Computed values

Calculations on Mg1 O5 Si1 V1 in P1 with r2SCAN+U yield a V 3d orbital occupancy per atom of 2.9, a band center ε_3d − E_VBM of occupied V states of -3.60 eV, a Si 3p orbital occupancy per atom of 0.9, a band center ε_3p − E_VBM of occupied Si states of -5.52 eV, an O 2p orbital occupancy per atom of 5.1 and a band center ε_2p − E_VBM of occupied O states of -3.93 eV.

Calculations on Ag7Au4Sb in C2/m with DFT (r2SCAN) yield a mean imaginary part of the interband dielectric function from 800 to 2500 nm of 48.

Calculations on Hf2OsCd in P4/nmm with DFT (r2SCAN) yield a formation enthalpy of -0.34 eV atom⁻¹.

Calculations on holes in ScIn3S6 in R3 with HSE06 + SOC yield a maximum power factor per unit relaxation time (PF/τ) at 300 K of 16 ×10¹⁰ W/(m K² s), a maximum power factor per unit relaxation time (PF/τ) at 600 K of 39 ×10¹⁰ W/(m K² s) and a maximum power factor per unit relaxation time (PF/τ) at 900 K of 50 ×10¹⁰ W/(m K² s).

Calculations on D022 NbPd3 in I4/mmm (biaxially strained by +1.2% in the (001) plane) with DFT (r2SCAN) yield a mean density of states in a window of roughly ±0.2 eV centred on E_F of 0.466 states/eV per atom, an average v_F of 4.623 10⁵ m/s, a strain energy per atom of 3.855 meV atom⁻¹ and an average in-plane normal stress (+ tensile, − compressive) of 3.353 GPa.

Calculations on Li2U3O7(PO4)2 in I41/amd with hybrid DFT (HSE06) yield a high-frequency dielectric constant ε_∞ of 2.89, an index of refraction (n) of 1.70, a birefringence Δn of 0.091, a normal-incidence reflectivity from ε_∞ of 0.067 and an α_el of 29.7 Å³ per formula unit.

With DFT (r2SCAN), we obtain for Ag2 Cr3 S8 Sb1 in R-3m a cell volume per atom of 19.6 Å³ per atom.

Calculations on Bi2 Br1 O4 Tb1 in P4/mmm with DFT (r2SCAN) yield a mean atoms-in-molecules (AIM) charge on Tb of 2.25 e, a mean atoms-in-molecules (AIM) charge on Bi of 1.87 e, a mean atoms-in-molecules (AIM) charge on O of -1.31 e and a mean atoms-in-molecules (AIM) charge on Br of -0.72 e.

Calculations on In1 Mn1 Se5 Sn2 in Cmc21 with r2SCAN+rVV10 yield an ionisation energy of the monolayer of 5.13 eV, an electron affinity E_EA of the free-standing monolayer of 5.00 eV, a net magnetic moment of the monolayer of 4 μB per formula unit, a vertical distance between the top and bottom atoms of a layer of 12.75 angstrom, a d_interlayer (bulk) of 9.60 angstrom and a min. interlayer contact length of 3.46 angstrom.

Calculations on TiVO4 in C2 with r2SCAN+U yield a conduction-band density-of-states effective mass of 1.4 m₀, a conduction band effective density of states N_c at 300 K of 4.1e+19 cm^-3, a ΔE to next CB (same spin) of 0.05 eV, a spin splitting between the conduction band edges of 0.59 eV, a hole effective mass of 2.2 m₀ and a DOS effective mass m*_DOS (holes) of 1.4 m₀.

Calculations on Ba2 Ge1 Mg4 O14 Si3 in Pm with hybrid DFT (HSE06) yield a calculated lowest direct bandgap of 5.987 eV.

With DFT-LDA, we obtain for Mo4 S1 Se3 Te4 in Cm a cell volume per atom of 22.0 Å³ per atom.

With DFT (r2SCAN), we obtain for Cm5Nb2O12 in C2/m an electron effective mass along [001] of 0.80 m₀ and a m_e* along b of 10 m₀.

Calculations on Al2 C1 S1 in I-42d with hybrid DFT (HSE06) yield a calculated energy gap of 2.52 eV.

Calculations on Ag2 Ca1 Sr4 in P21/m with DFT (r2SCAN) yield a ρλ along the worst axis of 30.0 ×10⁻¹⁶ Ω m².

With DFT (r2SCAN), we obtain for Fe1 Si3 Zr3 in C2/m a Zr 4d orbital occupancy per atom of 3.2, a band center ε_4d − E_F of occupied Zr states of -2.26 eV, a Fe 3d orbital occupancy per atom of 6.9, a band center ε_3d − E_F of occupied Fe states of -2.32 eV, a Si 3p orbital occupancy per atom of 3.0 and a band center ε_3p − E_F of occupied Si states of -3.54 eV.

Calculations on ditantalum silicide in I4/mcm (biaxially strained by -1.5% in the (001) plane) with DFT (r2SCAN) yield a frequency of the lowest Γ-point optical mode (negative values denote imaginary frequencies) of 97.56 1/cm.

With HISS, we obtain for Ir1 Rh2 Ti3 in P4/mmm a calculated energy gap of 0.00 eV.

Calculations on K2 Po3 Ti1 in C2/c with r2SCAN+rVV10 yield a calculated E_g^dir of 0.66 eV and a calculated band gap including spin-orbit coupling of 0.50 eV.

Calculations on Pd1 Pt1 Se2 in Pmmm with hybrid DFT (HSE06) yield a calculated energy gap of 0.08 eV.

With DFT (r2SCAN), we obtain for CaBiO3 in P21/c a hole effective mass along b of 0.69 m₀ and a hole effective mass along the a axis of 1.1 m₀.

Calculations on Ge1 Na1 S7 Sm3 in P63 (temperature: 600 K) with DFT (r2SCAN) yield a lattice thermal conductivity along the a axis of 1.1 W m⁻¹ K⁻¹, a lattice thermal conductivity along [010] of 1.1 W m⁻¹ K⁻¹ and a κ_L,c of 1.4 W m⁻¹ K⁻¹.

Calculations on trimanganese silicide in Pm-3n (in the unit cell of Mo3Si) with DFT (PBEsol) yield a frequency of the lowest Γ-point optical mode (negative values denote imaginary frequencies) of -105.9 1/cm.

Calculations on Au1 P1 S2 in Cm with DFT-LDA yield a calculated lowest direct bandgap of 0.414 eV.